First-principles data

Ca6NiCu5As6 in P-62m by HSE06 => unit cell volume 359.8 Å³, number of formula units Z 1, volume per atom 19.99 Å³
cubic Co<sub>2</sub>FeSi in Fm-3m, cubic by r²SCAN => unit cell volume 175.6 Å³, number of formula units Z 4, volume per atom 10.98 Å³
HfMoSi4C6 in Pmm2 by MS1 => unit cell volume (Z = 1) 139.7 Å³
triclinic BaSrCuAsO in P-1, triclinic by r2SCAN+D4 => unit cell volume (20 atoms) 454.5 Å³
rhombohedral Na<sub>3</sub>AgGaVO<sub>4</sub> in R3m, rhombohedral by r²SCAN => unit cell volume (hexagonal axes, Z = 3) 366.9 Å³
orthorhombic PdNiGeSi in Pmc2<sub>1</sub>, orthorhombic by SevenNet-0 (machine-learned potential) (remark: doubtful: it relaxed to a cell whose proportions differ from the given one's by over 8%) => unit cell volume 114.4 Å³, number of formula units Z 2
KNbO3 in R-3 by SCAN+rVV10 => unit cell volume (hexagonal axes) 448.5 Å³, number of formula units Z 6, volume per atom 14.95 Å³
monoclinic Ta<sub>2</sub>NbW<sub>2</sub>Al<sub>4</sub> in C2/m, monoclinic by PBEsol => unit cell volume 288.8 Å³, number of atoms in the cell 18